DFT results

Within r2SCAN, MnNi6Al [P4/mmm] is found to have an absorption of a small sphere in water (400 to 700 nm) of 14 μm²/μm³ and an absorption of a small sphere in water (700 to 1350 nm) of 5.0 μm²/μm³.
Within r2SCAN, YScAu2Ga2 [P-3m1] is found to have an absorption of a small sphere in water (400 to 700 nm) of 19 μm²/μm³ and an absorption of a small sphere in water (700 to 1350 nm) of 5.9 μm²/μm³.
PdScGe [P-6m2, hexagonal] was studied in r2SCAN, where its absorption of a small sphere in water (400 to 700 nm) equals 17 μm²/μm³ and its absorption of a small sphere in water (700 to 1350 nm) equals 3.4 μm²/μm³.
Within r2SCAN, Pd5GeSb [P4/mmm, tetragonal] is found to have an absorption of a small sphere in water (400 to 700 nm) of 18 μm²/μm³ and an absorption of a small sphere in water (700 to 1350 nm) of 4.9 μm²/μm³.
stannite SnCdCu2Se4 [I-42m, tetragonal] was studied in r2SCAN, where its absorption of a small sphere in water (400 to 700 nm) equals 8.7 μm²/μm³ and its absorption of a small sphere in water (700 to 1350 nm) equals 4.6 μm²/μm³.
Within r2SCAN, TiScB4 [Immm, orthorhombic] is found to have an absorption of a small sphere in water (400 to 700 nm) of 14 μm²/μm³ and an absorption of a small sphere in water (700 to 1350 nm) of 8.7 μm²/μm³.
InNi8La3 [R3m, rhombohedral] was studied in r2SCAN, where its absorption of a small sphere in water (400 to 700 nm) equals 13 μm²/μm³ and its absorption of a small sphere in water (700 to 1350 nm) equals 4.4 μm²/μm³.
Ag3TeSe2 [P2_1/m, monoclinic] was studied in r2SCAN+rVV10, where its absorption of a small sphere in water (400 to 700 nm) equals 12 μm²/μm³ and its absorption of a small sphere in water (700 to 1350 nm) equals 15 μm²/μm³.
Within r2SCAN, Rh4CaSb12 [Im-3, cubic] is found to have an absorption of a small sphere in water (400 to 700 nm) of 8.2 μm²/μm³ and an absorption of a small sphere in water (700 to 1350 nm) of 2.3 μm²/μm³.
Within r2SCAN, PdKBrF2 [Cmcm, orthorhombic] is found to have an absorption of a small sphere in water (400 to 700 nm) of 58 μm²/μm³ and an absorption of a small sphere in water (700 to 1350 nm) of 5.6 μm²/μm³.
SnPt2Pd8 [C2/m, monoclinic] was studied in r2SCAN, where its absorption of a small sphere in water (400 to 700 nm) equals 16 μm²/μm³ and its absorption of a small sphere in water (700 to 1350 nm) equals 3.1 μm²/μm³.
Within r2SCAN, CuNi2Y2 [Immm, orthorhombic] is found to have an absorption of a small sphere in water (400 to 700 nm) of 15 μm²/μm³ and an absorption of a small sphere in water (700 to 1350 nm) of 5.8 μm²/μm³.
PtIr9Rh2 [P4/mmm, tetragonal] was studied in r2SCAN, where its absorption of a small sphere in water (400 to 700 nm) equals 6.8 μm²/μm³ and its absorption of a small sphere in water (700 to 1350 nm) equals 1.8 μm²/μm³.
Sc4PSe3 [I4/mmm, tetragonal] was studied in r2SCAN, where its absorption of a small sphere in water (400 to 700 nm) equals 17 μm²/μm³ and its absorption of a small sphere in water (700 to 1350 nm) equals 21 μm²/μm³.
Within r2SCAN, PtCoFe6 [R-3m, rhombohedral] is found to have an absorption of a small sphere in water (400 to 700 nm) of 16 μm²/μm³ and an absorption of a small sphere in water (700 to 1350 nm) of 4.7 μm²/μm³.
Zn2Au2Cu2Pd [C2/m, monoclinic] was studied in r2SCAN, where its absorption of a small sphere in water (400 to 700 nm) equals 27 μm²/μm³ and its absorption of a small sphere in water (700 to 1350 nm) equals 2.5 μm²/μm³.
Zn3Tm [Pnma, orthorhombic] was studied in r2SCAN, where its absorption of a small sphere in water (400 to 700 nm) equals 14 μm²/μm³ and its absorption of a small sphere in water (700 to 1350 nm) equals 4.6 μm²/μm³.
Within r2SCAN, Ra3Bi2MgO9 [P-3m1] is found to have an absorption of a small sphere in water (400 to 700 nm) of 5.8 μm²/μm³ and an absorption of a small sphere in water (700 to 1350 nm) of 3.8 μm²/μm³.
Pb3Zr5P [P6_3/mcm, hexagonal] was studied in r2SCAN, where its absorption of a small sphere in water (400 to 700 nm) equals 13 μm²/μm³ and its absorption of a small sphere in water (700 to 1350 nm) equals 4.7 μm²/μm³.
GaRh2La [Pmmn, orthorhombic] was studied in r2SCAN, where its absorption of a small sphere in water (400 to 700 nm) equals 13 μm²/μm³ and its absorption of a small sphere in water (700 to 1350 nm) equals 4.3 μm²/μm³.
Within r2SCAN, Ag3RuY4 [P4/mmm, tetragonal] is found to have an absorption of a small sphere in water (400 to 700 nm) of 27 μm²/μm³ and an absorption of a small sphere in water (700 to 1350 nm) of 8.1 μm²/μm³.
Within r2SCAN, Ga3Cu8Ca3 [C2/m, monoclinic] is found to have an absorption of a small sphere in water (400 to 700 nm) of 23 μm²/μm³ and an absorption of a small sphere in water (700 to 1350 nm) of 4.0 μm²/μm³.